Calculated properties

[r²SCAN+rVV10] Ca3GeS4 (R3m): total spin moment = 0.00 μB per formula unit
[BLYP] theta-Fe4Al13 (C2/m): total spin moment = 0.00 μB per formula unit
[GGA-PBE] Ta2Si4C7 (P-3m1): total spin moment = 0.00 μB per formula unit
[r²SCAN] delafossite GaCuO2: total spin moment = 0.00 μB per formula unit
[HSE] cubic Ti2MgO4 (remark: doubtful; other calculations of this phase find no net moment): total spin moment = 2.00 μB per formula unit
[r²SCAN+rVV10] Pa3NaK4S8 (R-3m): total spin moment = 4.0 μB per formula unit
[PBE+U] Ca2GdCo6Zn9 (P6/mmm) (remark: another spin order may be lower): total spin moment = 5.2 μB per formula unit
[r²SCAN+D4] alpha-HfNBr: total spin moment = 0.00 μB per formula unit